DFT results

Within r²SCAN, orthorhombic GaGd3O6 [Cmc21, No. 36] is found to have an E(VB) − E(VB−1) in the spin channel of the valence-band maximum of 0.00 eV. monoclinic VTa2Zn2O8 [C2/c, No. 15] was studied in r²SCAN+U, where its E(VB) − E(VB−1) in the spin channel of the valence-band maximum equals 0.01 eV. Within r²SCAN+U+rVV10, TlAgMnI4 [I-4] is found to have an E(VB) − E(VB−1) in the spin channel of the valence-band maximum of 0.10 eV. SmFeGe2O7 [P21/c] was studied in r²SCAN+U, where its E(VB) − E(VB−1) in the spin channel of the valence-band maximum equals 0.00 eV. Within r²SCAN+U, rhombohedral CoCa4O6 [R-3c, No. 167] is found to have an E(VB) − E(VB−1) in the spin channel of the valence-band maximum of 0.03 eV. tetragonal UH4I5 [I4, No. 79] was studied in r²SCAN+rVV10, where its E(VB) − E(VB−1) in the spin channel of the valence-band maximum equals 0.06 eV. triclinic MgMo2O10P2 [P1, No. 1] was studied in r²SCAN+U, where its E(VB) − E(VB−1) in the spin channel of the valence-band maximum equals 0.42 eV. Within r²SCAN+U+rVV10, monoclinic MnNaKCl4 [P21/m, No. 11] is found to have an E(VB) − E(VB−1) in the spin channel of the valence-band maximum of 0.23 eV.